DFT results

AuP in Imma / r2SCAN+rVV10 / unit cell volume (Z = 4): 166.6 Å³ / volume per atom: 20.83 Å³